DFT results

1. NbS4W in P-6m2: r²SCAN+rVV10 unit cell volume 113.2 Å³, number of atoms in the cell 6
2. LiHg2AlSe4 in I-42m: PET-OMat-S (machine-learned potential) unit cell volume 433.5 Å³, number of formula units Z 2
3. InSSb3Te5 in Pm: r²SCAN+D3(BJ) unit cell volume 311.0 Å³, number of atoms in the cell 10, volume per atom 31.10 Å³
4. Se6Sn2Ti in P-3m1: optB88-vdW unit cell volume 233.7 Å³, number of atoms in the cell 9
5. TaSi5C4Ge2 in P3m1: SevenNet-0 (machine-learned potential) unit cell volume 164.6 Å³, number of atoms in the cell 12
6. Xe in Im-3m: rVV10 unit cell volume (2 atoms) 110.8 Å³
7. Rh2TaV5 in P-4m2: DFT (PBEsol) unit cell volume 110.3 Å³, number of atoms in the cell 8
8. La3Sb2Te in P-3m1: PET-OMat-S (machine-learned potential) unit cell volume (6 atoms) 208.8 Å³
9. Ag3Cs3P2 in R-3m: DFT-LDA unit cell volume (hexagonal axes) 702.0 Å³, number of atoms in the cell 24
10. β-Br2Sr: DFT (PBEsol) unit cell volume (Z = 4) 390.9 Å³, volume per atom 32.57 Å³
11. CdMg2Te3 in Cc: TM unit cell volume (Z = 4) 804.5 Å³
12. Hf4PS5 in C2/m: r2SCAN meta-GGA unit cell volume 408.8 Å³, number of formula units Z 2